Simulation summary

[r2SCAN] TiRhSi [P63/mmc, hexagonal]: conventional cell volume (Z = 2) = 83.71 Å³, volume per atom = 13.95 Å³
[PET-OMat-S (machine-learned potential)] SiGe2 [Pnnm, orthorhombic]: conventional cell volume = 112.5 Å³, number of atoms in the cell = 6, volume per atom = 18.75 Å³
[PBEsol] GeCO4 [P2]: conventional cell volume (18 atoms) = 182.6 Å³
[SevenNet-l3i5 (machine-learned potential)] HfScSiGe [Pmn21, orthorhombic]: conventional cell volume = 146.7 Å³, number of formula units Z = 2
[PBEsol] GaBNSb [R3m, rhombohedral]: conventional cell volume (hexagonal axes) = 180.3 Å³, number of formula units Z = 3
[SOGGA11] Fe5CoSi2 [P-4m2, tetragonal]: conventional cell volume = 91.39 Å³, number of atoms in the cell = 8
[r2SCAN] Sc3AlO [P63/mmc, hexagonal]: conventional cell volume (Z = 2) = 170.8 Å³
[r2SCAN] Ba2SrTi3O9 [Pmm2, orthorhombic]: conventional cell volume = 189.1 Å³, number of formula units Z = 1
[PBE] RhPt [R-3m, rhombohedral]: conventional cell volume (hexagonal axes) = 89.03 Å³, number of atoms in the cell = 6
[r2SCAN] In3AlSb4 [Pmm2, orthorhombic]: conventional cell volume = 269.1 Å³, number of formula units Z = 1
[SOGGA11] SrAgZn2Ga [Imm2, orthorhombic]: conventional cell volume (10 atoms) = 232.1 Å³, volume per atom = 23.21 Å³
[TM] Be3ZnS2Se2 [R3m, rhombohedral]: conventional cell volume (hexagonal axes, 24 atoms) = 403.5 Å³
[r2SCAN] Mo2Ni3P [P4332]: conventional cell volume (24 atoms) = 283.2 Å³, volume per atom = 11.80 Å³
[PW91] HfSe2 [P42/nmc, tetragonal]: conventional cell volume (Z = 2) = 143.5 Å³
[SevenNet-l3i5 (machine-learned potential)] Sc2CO [P-6m2, hexagonal]: conventional cell volume (Z = 1) = 56.65 Å³, volume per atom = 14.16 Å³
[r2SCAN] NbIrSi [F-43m, cubic]: conventional cell volume (Z = 4) = 207.5 Å³